{"compound": "GdCuZn2", "space_group": "Cmcm", "method": "r2SCAN", "average Bader volume per Gd atom [Å^3]": 18.1, "average Bader volume per Cu atom [Å^3]": 16.8, "average Bader volume per Zn atom [Å^3]": 17.5}
{"compound": "Ag2Au4Sb", "space_group": "I4/mmm", "method": "r2SCAN", "unscreened Drude ħω_p [eV]": 6.18, "smallest eigenvalue of the unscreened plasma frequency tensor [eV]": 6.06, "Q_LSP (−ε′/ε″) at 633 nm": 0.62, "opaque-surface solar absorptance α_sol [%]": 27, "visible transmittance T_vis at a film thickness of 10 nm [%]": 22, "width of the photon-energy range with hyperbolic dispersion [eV]": 0.00}
{"compound": "Tb3Cu3Sb4", "space_group": "I-43d", "method": "r2SCAN", "position of the strongest infrared absorption band [1/cm]": 126, "integrated molar absorption coefficient of the strongest IR band [km/mol]": 949, "sum of infrared (IR) band intensities [km/mol]": 1225, "maximum polar LO phonon wavenumber [1/cm]": 201}
{"compound": "Ta2NbIn", "space_group": "P4/mmm", "method": "r2SCAN", "In 5p PDOS per atom integrated over occupied states": 2.4, "occupied In 5p band centre relative to EF [eV]": -3.06}
{"compound": "AgPtSb", "space_group": "F-43m", "method": "PBEsol", "E_f [eV atom⁻¹]": -0.16}
{"compound": "C6H8IN3O2", "space_group": "P-1", "method": "r2SCAN+rVV10", "main component Vzz of the EFG tensor at I [×10²¹ V/m²]": 108, "EFG asymmetry (I)": 0.06, "magnitude of the I quadrupole coupling constant [MHz]": 1797, "highest nuclear quadrupole resonance frequency of iodine [MHz]": 539}
{"compound": "c-BAs", "system": "pair made of a Si atom occupying an As lattice site and a vacancy on the B sublattice (Si_As–V_B)", "method": "HSE06", "binding energy of the complex (Si_As[-1] + V_B[0] + h⁺ -> (Si_As–V_B)[0], energy cost of separating the pair) [eV]": 1.05, "binding energy of the complex (Si_As[-1] + V_B[0] -> (Si_As–V_B)[-1], energy cost of separating the pair) [eV]": 0.39, "binding energy of the complex (Si_As[-1] + V_B[-1] -> (Si_As–V_B)[-2], energy cost of separating the pair) [eV]": 0.13}
{"compound": "YGaN2", "space_group": "R-3m", "method": "PBEsol", "theoretical smallest valence-to-conduction band gap at the same k-point [eV]": 1.918}
{"compound": "CoFeSe3", "space_group": "Pca21", "method": "r2SCAN+rVV10", "volume per atom [Å^3/atom]": 18.9}
{"compound": "MgNb2Pd9", "space_group": "P4/mmm", "method": "r2SCAN", "reflectivity at 450 nm [%]": 60, "reflectivity at 550 nm [%]": 65, "reflectivity at 633 nm [%]": 64, "reflectivity at 650 nm [%]": 64}
{"compound": "BaZnCoF6", "space_group": "C2/c", "method": "r2SCAN+U", "Curie–Weiss temperature [K]": -0.26}
{"compound": "AuIn3P2Te2", "space_group": "P-4m2", "method": "PBEsol", "remark": "without LO-TO splitting", "top zone-centre optical mode [1/cm]": 296}